Within PBE, In6GaAs7 (R3m) is found to have a volume of the unit cell (hexagonal axes) of 1210 Å³, a number of formula units Z of 3 and a volume per atom of 28.81 Å³.
Within PBE+D3(BJ), WTiSe2Te2 (P3m1, no. 156) is found to have a volume of the unit cell (6 atoms) of 136.0 Å³.
SrZnCu2As2 (P-3m1) was studied in r2SCAN, where its volume of the unit cell equals 109.7 Å³ and its number of atoms in the cell equals 6.
Ga2Al2P3Bi (P3m1, no. 156) was studied in r2SCAN, where its volume of the unit cell (Z = 1) equals 183.1 Å³.
Within PBE, LaTaO4 (Cmcm, no. 63) is found to have a volume of the unit cell (Z = 4) of 350.9 Å³.
Within r2SCAN, Mg2Hf2Sc (I4/mmm) is found to have a volume of the unit cell of 222.0 Å³ and a number of atoms in the cell of 10.
SrCa7Mn7TiO24 (R3m, no. 160) was studied in r²SCAN+U, where its volume of the unit cell (hexagonal axes) equals 1268 Å³ and its number of atoms in the cell equals 120.
Ca2Pb3Sn3 (P-4m2, no. 115) was studied in PET-MAD-S 1.6 (machine-learned potential), where its volume of the unit cell (Z = 1) equals 226.8 Å³.
FeAlGe (I4mm, no. 107) was studied in PBEsol, where its volume of the unit cell equals 77.22 Å³ and its number of formula units Z equals 2.
Within PBEsol, wurtzite-stannite CdCu2SiSe4 is found to have a volume of the unit cell of 352.1 Å³, a number of atoms in the cell of 16 and a volume per atom of 22.00 Å³.
Within PBEsol, Mo2Si (P-31m, no. 162) is found to have a volume of the unit cell of 155.7 Å³ and a number of formula units Z of 3.
Within HSE06, Ti3Zn (P63/mmc, no. 194) is found to have a volume of the unit cell of 129.8 Å³ and a number of atoms in the cell of 8.